We ran DFT-r2SCAN on GdCdGa (space group P-62m, #189) and found that its modulus of elasticity in shear is 50.7 GPa, its Young's modulus E is 123 GPa, its Poisson's coefficient ν is 0.22, its mass density is 8.36 g/cm^3, its B is 72.1 GPa and its universal anisotropy is 0.20.
When CaGeN2 (001) [I-42d] deposited on ZnGeAs2 (100) [I-42d] is calculated with r²SCAN+rVV10, the interface separation energy is 1.55 J m-2, the shortest interfacial contact distance is 1.80 Å and the interface dipole Δ is -0.892 eV.